DFT results

Q: What does r2SCAN give for Sn<sub>2</sub>AuNi<sub>9</sub> (space group P-3m1, trigonal)?
A: The mean density of states in a window of roughly ±0.4 eV centred on E<sub>F</sub> is 1.099 states/eV per atom.